First-principles data

1. orthorhombic BiVO$_{4}$(010) covered by tetragonal W$_{5}$Si$_{3}$(101): r2SCAN+rVV10 with HSE06 band edges (remark: this method failed a lab check: a barrier's change between two metals on one substrate) hole barrier 3.22 eV
2. Ga2 Te4 Zn1 (space group P$\bar{4}$2m), electron carriers: HSE06+SOC highest power factor over relaxation time (with a coefficient of at least 100 microvolt per K, 300 K) 6.5 ×10¹⁰ W/(m K² s)
3. In2 P1 Sb1 (space group Cm): hybrid DFT (HSE06) mean distance from In to its 4 nearest neighbours 2.697 Å
4. Cu1 Ga5 Sc3 (space group P$\bar{6}$2m): DFT (r2SCAN) mean Bader charge (Sc) 1.49 e, mean Bader charge (Cu) -0.76 e, mean Bader charge (Ga) -0.74 e
5. Gd2 O14 S2 Te2 Zn1 (space group P$\bar{1}$), (0 0 1) face, a half-occupied layer of Zn termination above O, from the bulk band edges: hybrid DFT (HSE06) surface ionization energy 7.46 eV
6. Na2 S1 Se1 (space group P$\bar{6}$m2): r2SCAN shifted to the HSE06 gap refractive index at long wavelengths 2.07, electronic permittivity 4.30, refractive index at 589 nm 2.22, birefringence at long wavelengths 0.502, birefringence at 589 nm 0.703, onset of direct absorption at 1 per μm 1.79 eV
7. Fe1 Ru1 Ta1 Ti1 (space group P4mm): r2SCAN+SOC magnetic anisotropy constant 1.08 MJ/m³, magnetic anisotropy energy 0.39 meV per magnetic atom, spin magnetisation 0.18 T
8. K2 Nb2 O7 Ra1 (space group I4/mmm): DFT (r2SCAN) energy above hull 0.0 meV/atom, cohesive energy 5.82 eV/atom, density 5.55 g/cm³, formation energy with spin-orbit coupling -2.823 eV/atom